Computed values

* trigonal Zr3CN2 (P-3m1): r²SCAN unit cell volume 74.46 Å³, number of formula units Z 1
* cubic Ti-Ta-W compound TiTaW2 (F-43m): r²SCAN unit cell volume (Z = 4) 261.8 Å³